Calculated properties

## YAuIn (space group P-62m, hexagonal)
DFT (r2SCAN) results
mean Bader atomic volume of yttrium: 16.0 Å³
mean Bader atomic volume of gold: 29.0 Å³
mean Bader atomic volume of indium: 23.3 Å³

## YRh4Ga2Al (space group R-3m)
DFT (r2SCAN) results
mean Bader atomic volume of yttrium: 12.9 Å³
mean Bader atomic volume of rhodium: 19.1 Å³
mean Bader atomic volume of gallium: 12.7 Å³
mean Bader atomic volume of aluminum: 5.4 Å³

## CoNi2Zn (space group Pmmm, orthorhombic)
DFT (r2SCAN) results
mean Bader atomic volume of cobalt: 10.8 Å³
mean Bader atomic volume of nickel: 11.5 Å³
mean Bader atomic volume of zinc: 11.0 Å³

## NaBaAsF6 (space group P312)
DFT (r2SCAN) results
mean Bader atomic volume of sodium: 7.9 Å³
mean Bader atomic volume of barium: 26.9 Å³
mean Bader atomic volume of arsenic: 11.0 Å³
mean Bader atomic volume of fluorine: 17.7 Å³

## TmNiGe3 (space group Cmmm, orthorhombic)
DFT (r2SCAN) results
mean Bader atomic volume of thulium: 15.6 Å³
mean Bader atomic volume of nickel: 13.9 Å³
mean Bader atomic volume of germanium: 19.2 Å³

## Sc3Zr3RuTe2 (space group P-62m)
DFT (r2SCAN) results
mean Bader atomic volume of scandium: 13.4 Å³
mean Bader atomic volume of zirconium: 19.7 Å³
mean Bader atomic volume of ruthenium: 30.5 Å³
mean Bader atomic volume of tellurium: 34.3 Å³

## Co2Rh3Pt4 (space group C2/m, monoclinic)
DFT (r2SCAN) results
mean Bader atomic volume of cobalt: 10.0 Å³
mean Bader atomic volume of rhodium: 14.0 Å³
mean Bader atomic volume of platinum: 16.2 Å³

## C14H16O2 (space group P-1, triclinic)
r²SCAN+rVV10 results
mean Bader atomic volume of carbon: 8.2 Å³
mean Bader atomic volume of hydrogen: 6.6 Å³
mean Bader atomic volume of oxygen: 15.6 Å³

## K2NaAsO4 (space group P21/m, monoclinic)
DFT (r2SCAN) results
mean Bader atomic volume of potassium: 20.2 Å³
mean Bader atomic volume of sodium: 8.3 Å³
mean Bader atomic volume of arsenic: 7.9 Å³
mean Bader atomic volume of oxygen: 18.5 Å³

## Sr6CuAg2 (space group C2/m)
DFT (r2SCAN) results
mean Bader atomic volume of strontium: 32.2 Å³
mean Bader atomic volume of copper: 48.2 Å³
mean Bader atomic volume of silver: 56.9 Å³

## RhIr(BO3)2 (space group R-3)
DFT (r2SCAN) results
mean Bader atomic volume of rhodium: 11.7 Å³
mean Bader atomic volume of iridium: 12.8 Å³
mean Bader atomic volume of boron: 1.5 Å³
mean Bader atomic volume of oxygen: 10.6 Å³

## Sr2MgZn3In4 (space group P-4m2, tetragonal)
DFT (r2SCAN) results
mean Bader atomic volume of strontium: 20.9 Å³
mean Bader atomic volume of magnesium: 8.3 Å³
mean Bader atomic volume of zinc: 22.8 Å³
mean Bader atomic volume of indium: 31.9 Å³

## YPdCuSi2 (space group I-4m2, tetragonal)
DFT (r2SCAN) results
mean Bader atomic volume of yttrium: 15.0 Å³
mean Bader atomic volume of palladium: 19.4 Å³
mean Bader atomic volume of copper: 13.8 Å³
mean Bader atomic volume of silicon: 16.7 Å³

## holmium digermanate pyrogermanate
DFT (r2SCAN) results
mean Bader atomic volume of holmium: 12.9 Å³
mean Bader atomic volume of germanium: 7.9 Å³
mean Bader atomic volume of oxygen: 14.3 Å³

## CsNa2Te2 (space group P21/m)
r²SCAN+rVV10 results
mean Bader atomic volume of cesium: 42.6 Å³
mean Bader atomic volume of sodium: 11.2 Å³
mean Bader atomic volume of tellurium: 59.9 Å³

## Hf2FePdSb2 (space group I-42d)
DFT (r2SCAN) results
mean Bader atomic volume of hafnium: 15.1 Å³
mean Bader atomic volume of iron: 15.8 Å³
mean Bader atomic volume of palladium: 21.1 Å³
mean Bader atomic volume of antimony: 25.6 Å³

## Rb3AgS2 (space group Ibam, orthorhombic)
r²SCAN+rVV10 results
mean Bader atomic volume of rubidium: 29.8 Å³
mean Bader atomic volume of silver: 35.8 Å³
mean Bader atomic volume of sulfur: 38.9 Å³

## YPt5Si2 (space group Immm)
DFT (r2SCAN) results
mean Bader atomic volume of yttrium: 14.8 Å³
mean Bader atomic volume of platinum: 19.8 Å³
mean Bader atomic volume of silicon: 8.9 Å³

## Y3ZnIn2 (space group P4/mmm)
DFT (r2SCAN) results
mean Bader atomic volume of yttrium: 18.2 Å³
mean Bader atomic volume of zinc: 27.4 Å³
mean Bader atomic volume of indium: 34.4 Å³

## La8AgZn2 (space group C2/m, monoclinic)
DFT (r2SCAN) results
mean Bader atomic volume of lanthanum: 31.1 Å³
mean Bader atomic volume of silver: 34.8 Å³
mean Bader atomic volume of zinc: 31.3 Å³

## BaBAsS4 (space group Pnma)
r²SCAN+rVV10 results
mean Bader atomic volume of barium: 26.4 Å³
mean Bader atomic volume of boron: 4.1 Å³
mean Bader atomic volume of arsenic: 21.5 Å³
mean Bader atomic volume of sulfur: 29.7 Å³

## Cu2Sn3 (space group R-3c, rhombohedral)
DFT (r2SCAN) results
mean Bader atomic volume of copper: 15.4 Å³
mean Bader atomic volume of tin: 24.8 Å³

## MnPd6Au3 (space group Pbam, orthorhombic)
DFT (r2SCAN) results
mean Bader atomic volume of manganese: 10.9 Å³
mean Bader atomic volume of palladium: 15.6 Å³
mean Bader atomic volume of gold: 17.6 Å³

## Zr4CuSb7 (space group P4bm, tetragonal)
DFT (r2SCAN) results
mean Bader atomic volume of zirconium: 15.6 Å³
mean Bader atomic volume of copper: 15.9 Å³
mean Bader atomic volume of antimony: 28.3 Å³

## Sr4GaON3 (space group Pbca, orthorhombic)
DFT (r2SCAN) results
mean Bader atomic volume of strontium: 17.7 Å³
mean Bader atomic volume of gallium: 13.2 Å³
mean Bader atomic volume of oxygen: 20.0 Å³
mean Bader atomic volume of nitrogen: 18.4 Å³

## Nb2Te3Se (space group P-6m2, hexagonal)
r²SCAN+rVV10 results
mean Bader atomic volume of niobium: 15.5 Å³
mean Bader atomic volume of tellurium: 32.8 Å³
mean Bader atomic volume of selenium: 28.9 Å³

## LaAu3Al2 (space group Cmcm)
DFT (r2SCAN) results
mean Bader atomic volume of lanthanum: 23.4 Å³
mean Bader atomic volume of gold: 28.3 Å³
mean Bader atomic volume of aluminum: 7.3 Å³

## Ag3Zn (space group C2/m, monoclinic)
DFT (r2SCAN) results
mean Bader atomic volume of silver: 17.4 Å³
mean Bader atomic volume of zinc: 13.9 Å³

## Ti2MoIr (space group Fm-3m, cubic)
DFT (r2SCAN) results
mean Bader atomic volume of titanium: 9.3 Å³
mean Bader atomic volume of molybdenum: 18.1 Å³
mean Bader atomic volume of iridium: 23.4 Å³

## Ca5SnSe6 (space group C2/m, monoclinic)
r²SCAN+rVV10 results
mean Bader atomic volume of calcium: 13.9 Å³
mean Bader atomic volume of tin: 23.1 Å³
mean Bader atomic volume of selenium: 36.9 Å³

## Sr2NiRhO5 (space group Cc, monoclinic)
r²SCAN+U results
mean Bader atomic volume of strontium: 15.5 Å³
mean Bader atomic volume of nickel: 10.1 Å³
mean Bader atomic volume of rhodium: 12.0 Å³
mean Bader atomic volume of oxygen: 12.7 Å³

## RbGdTeS (space group R3m, rhombohedral)
r²SCAN+rVV10 results
mean Bader atomic volume of rubidium: 28.6 Å³
mean Bader atomic volume of gadolinium: 18.1 Å³
mean Bader atomic volume of tellurium: 46.2 Å³
mean Bader atomic volume of sulfur: 35.6 Å³